crystal	symmetry	functional	result
ZrTi5	C2/c	r2SCAN meta-GGA	N_4d(E_F) of Zr in states/(eV·Zr atom) 0.50; N_3d(E_F) of Ti in states/(eV·Ti atom) 0.70
NdCoGe2	Cmcm	r2SCAN meta-GGA	N_5d(E_F) of Nd in states/(eV·Nd atom) 0.39; N_3d(E_F) of Co in states/(eV·Co atom) 0.68; N_4s(E_F) of Ge in states/(eV·Ge atom) 0.028; N_4p(E_F) of Ge in states/(eV·Ge atom) 0.18
LaCu9Ag2	R-3m	r2SCAN meta-GGA	N_5d(E_F) of La in states/(eV·La atom) 0.89; N_4f(E_F) of La in states/(eV·La atom) 0.10; N_3d(E_F) of Cu in states/(eV·Cu atom) 0.11; N_4d(E_F) of Ag in states/(eV·Ag atom) 0.033
Sc5ZrSb6	C2/m	r²SCAN+rVV10	N_3d(E_F) of Sc in states/(eV·Sc atom) 0.32; N_4d(E_F) of Zr in states/(eV·Zr atom) 0.69; N_5s(E_F) of Sb in states/(eV·Sb atom) 0.002; N_5p(E_F) of Sb in states/(eV·Sb atom) 0.085
Ca2IrZnN	P4/mmm	r2SCAN meta-GGA	N_3d(E_F) of Ca in states/(eV·Ca atom) 0.23; N_5d(E_F) of Ir in states/(eV·Ir atom) 0.19; N_3d(E_F) of Zn in states/(eV·Zn atom) 0.002; N_2p(E_F) of N in states/(eV·N atom) 0.10
CaLa2SnO	P4/mmm	r²SCAN+rVV10	N_3d(E_F) of Ca in states/(eV·Ca atom) 0.49; N_5d(E_F) of La in states/(eV·La atom) 1.16; N_4f(E_F) of La in states/(eV·La atom) 0.17; N_5s(E_F) of Sn in states/(eV·Sn atom) 0.015; N_5p(E_F) of Sn in states/(eV·Sn atom) 0.20; N_2p(E_F) of O in states/(eV·O atom) 0.081
La6AlSi2	Immm	r2SCAN meta-GGA	N_5d(E_F) of La in states/(eV·La atom) 0.93; N_4f(E_F) of La in states/(eV·La atom) 0.078; N_3p(E_F) of Al in states/(eV·Al atom) 0.24; N_3p(E_F) of Si in states/(eV·Si atom) 0.15
Sr2IrAgN	P4/mmm	r2SCAN meta-GGA	N_4d(E_F) of Sr in states/(eV·Sr atom) 0.47; N_5d(E_F) of Ir in states/(eV·Ir atom) 0.34; N_4d(E_F) of Ag in states/(eV·Ag atom) 0.019; N_2p(E_F) of N in states/(eV·N atom) 0.18
Ba2SnTeS5	Cmc2_1	r²SCAN+rVV10	N_5d(E_F) of Ba in states/(eV·Ba atom) 0.023; N_5s(E_F) of Sn in states/(eV·Sn atom) 0.13; N_5p(E_F) of Sn in states/(eV·Sn atom) 0.11; N_5s(E_F) of Te in states/(eV·Te atom) 0.007; N_5p(E_F) of Te in states/(eV·Te atom) 0.24; N_3p(E_F) of S in states/(eV·S atom) 0.072
YPt2Si2	I4/mmm	r2SCAN meta-GGA	N_4d(E_F) of Y in states/(eV·Y atom) 0.66; N_5d(E_F) of Pt in states/(eV·Pt atom) 0.50; N_3p(E_F) of Si in states/(eV·Si atom) 0.34
CaNiRuAs2	I-4m2	r2SCAN meta-GGA	N_3d(E_F) of Ca in states/(eV·Ca atom) 0.34; N_3d(E_F) of Ni in states/(eV·Ni atom) 0.64; N_4d(E_F) of Ru in states/(eV·Ru atom) 0.92; N_4s(E_F) of As in states/(eV·As atom) 0.027; N_4p(E_F) of As in states/(eV·As atom) 0.36
Ca2Mg7	R-3m	r2SCAN meta-GGA	N_3d(E_F) of Ca in states/(eV·Ca atom) 0.79